Ca5Se4Te in I4/m, #87
functional: r²SCAN
unit-cell parameter a: 9.525 angstrom
c-axis lattice parameter: 6.043 angstrom
mass density: 3.901 g cm⁻³
average nearest-neighbor distance: 2.943 angstrom
mean separation ⟨d⟩ between calcium and its 6 closest neighbors: 3.016 angstrom

kesterite Cu2ZnGeS4 in I-4
functional: r²SCAN
highest thickness-shear piezoelectric coupling K²: 0.2 %
maximum e_31,f of a clamped film: 0.11 C/m²
maximum piezoelectric energy-harvesting figure of merit (FOM): 0.1 GPa

KNa3WO5 in C2/m, #12, holes
functional: r2SCAN + spin-orbit coupling
remark: The holes are so heavy that they may hop rather than move in bands, which the calculation assumes
maximum PF/τ at 300 K: 9.1 ×10¹⁰ W/(m K² s)
maximum PF/τ at 600 K: 9.4 ×10¹⁰ W/(m K² s)
maximum PF/τ at 900 K: 9.4 ×10¹⁰ W/(m K² s)

Ir2As2TeSe in P21, #4
functional: GGA-PBEsol
reciprocal of the direction-averaged inverse hole effective mass: 0.374 m0
G_VRH: 99.11 GPa
VRH-averaged elastic modulus E: 247.7 GPa
highest phonon frequency at q = 0 for the cell used in the calculation: 266.7 cm⁻¹
energy of mixing ΔE_mix (reference states: IrAsTe and IrAsSe, both in space group P213): 26.27 meV per atom
Hill-averaged Poisson ratio: 0.250

MgSnO3 in R32
functional: MS0
formation energy from the elements: -2.27 eV/atom

In2Ga2ZnCuO8 in Pm, #6
functional: r²SCAN
net magnetization: 0.07 μB/atom

CaCP2 in R-3m
functional: GGA-PBEsol
remark: doubtful
conduction-band effective mass: 0.23 m0

GdHPo in P-6m2, #187
functional: r²SCAN
formation energy relative to the convex hull: 0.0 meV per atom
energy of cohesion: 3.95 eV/atom
mass density: 9.51 g cm⁻³
SOC-corrected formation energy: -1.043 eV/atom

Ti3WNi2 in P4/mmm, #123
functional: GGA-PBEsol
volume: 14.0 Å^3/atom

YSi–Si(111) interface, with Ge segregated at the interface
functional: r2SCAN with HSE06 band edges
remark: this method failed its lab check
electron barrier height: 0.45 eV
hole barrier height: 0.67 eV

CoIr6Al in P4/mmm, #123
functional: r²SCAN
remark: doubtful: it includes the strain energy of another functional's geometry
formation energy from the elements: -0.19 eV/atom

Hf2NbN3 in C2/m, #12
functional: r²SCAN
electronic density of states N(E_F) with SO coupling: 0.33 per eV per atom
spin-orbit-corrected cohesive energy E_coh: 7.11 eV/atom